First-principles data

- BaCdOTe (space group P63mc): r2SCAN optical dielectric constant calculated with r2SCAN 5.41
- zircon-type HfSiO4: r2SCAN optical dielectric constant calculated with r2SCAN 3.71 [measured: HfSiO4 (phase not stated): electronic permittivity = 3.8]